Computed values

At the r²SCAN with HSE06 band edges level, V<sub>Ti</sub> in ordered Ba<sub>0.75</sub>Sr<sub>0.25</sub>TiO<sub>3</sub> (space group I4mm) (growth conditions most conducive to defect formation) (remark: further charges may be stable; By its imaginary polar vibration the perfect crystal would distort at 0 K, and these numbers are for the undistorted form) shows a defect formation energy with E<sub>F</sub> halfway between the VBM and CBM of 1.92 eV.
At the r²SCAN + spin-orbit coupling level, conduction electrons in ordered Hg<sub>0.25</sub>Cd<sub>0.75</sub>S (space group Pmn2<sub>1</sub>) shows a max. power factor/τ (T = 300 K) of 1.4 ×10¹⁰ W/(m K² s), a max. power factor/τ (T = 600 K) of 3.9 ×10¹⁰ W/(m K² s) and a max. power factor/τ (T = 900 K) of 7.1 ×10¹⁰ W/(m K² s).
At the r²SCAN level, AgW3O9F (space group Cc) shows an electric field gradient (EFG) V<sub>zz</sub> at silver nuclei of -9.03 ×10²¹ V/m², an asymmetry parameter η of the Ag EFG tensor of 0.06, an electric field gradient (EFG) V<sub>zz</sub> at fluorine nuclei of 11.1 ×10²¹ V/m² and an asymmetry parameter η of the F EFG tensor of 0.01.
According to MACE-MPA-0 (machine-learned potential), GeIn<sub>2</sub>O<sub>2</sub> (space group I4/mmm) has a ΔE<sub>f</sub> of -0.75 eV/atom.